[r2SCAN] Ca2Cu4Ga3Sn (P-4m2): mean Bader basin volume (Ca) = 14.1 Å³, mean Bader basin volume (Cu) = 17.9 Å³, mean Bader basin volume (Ga) = 19.5 Å³, mean Bader basin volume (Sn) = 24.3 Å³
[PBEsol] CsScCdF₆ (P312): elastic constant C33 = 25.87 GPa, elastic constant C44 = 9.66 GPa, Poisson's ratio (Hill average) = 0.339, longitudinal speed of sound in a polycrystal = 3.307 km/s, transverse speed of sound in a polycrystal = 1.633 km/s, elastic Debye temperature = 200.5 K
[r2SCAN] BaS₃O₉ (P2₁) (remark: without LO-TO splitting): highest zone-center phonon = 1332 cm-1
[r2SCAN] Pd₅Zn₃ (Cmmm): resistivity times mean free path along worst axis = 15.2 ×10⁻¹⁶ Ω m²
[r²SCAN+rVV10] C2/m NbAs2(10-1) on P21/c Ba3As14(011), fit 2 (remark: this method failed a lab check: work of separation): work of separation = 0.475 J/m²
[r²SCAN+rVV10 with HSE06 band edges] CsAgHfTe3 (P21/m), Ag on Cs's site, in the growth that favours it most: formation energy with Fermi level at valence band top (charge 0) = 0.81 eV
[r²SCAN+rVV10] LaGaSe₂ (Pm): quadrupole coupling size (Ga) = 38.1 MHz, highest NQR line (Ga) = 19.2 MHz
[r²SCAN+rVV10] CaLa₃S₄ (Pm3̄m): formation energy = -2.43 eV/atom
[r2SCAN] gamma′-Ni₄N, (001) biaxial strain, ε∥ = -2.4%, ε⊥ = 0: lowest optical phonon at the zone centre (negative if imaginary) = 84.24 cm⁻¹
[WC] HfNbTi2N2 (Pm) (remark: doubtful: it includes the strain energy of another functional's geometry): formation energy = -1.29 eV/atom
[LDA] Rb₂LiAgBr₂Cl₂ (Pmm2) (remark: doubtful: it includes the strain energy of another functional's geometry): formation energy = -1.61 eV/atom
[r²SCAN with HSE06's shift] amorphous Zn₀.₅Si₀.₂W₀.₂Mg₀.₁O₁.₆ (remark: a learned potential made the glass): calculated Tauc gap = 4.28 eV, refractive index at 633 nm = 1.859